DFT results

C<sub>5</sub>H<sub>9</sub>Al<sub>3</sub>FN<sub>2</sub>O<sub>12</sub>P<sub>3</sub> (P-1)
functional: r²SCAN+rVV10
stiffness matrix element C<sub>44</sub>: 24.3 GPa
stiffness matrix element C<sub>55</sub>: 13.0 GPa
stiffness matrix element C<sub>66</sub>: 20.6 GPa
stiffness matrix element C<sub>14</sub>: 9.3 GPa
stiffness matrix element C<sub>15</sub>: -6.0 GPa
stiffness matrix element C<sub>16</sub>: -4.0 GPa

Bi<sub>6</sub>CoO<sub>16</sub>S<sub>2</sub> (C2)
functional: r²SCAN+U and HSE06
stiffness matrix element C<sub>46</sub>: -2.6 GPa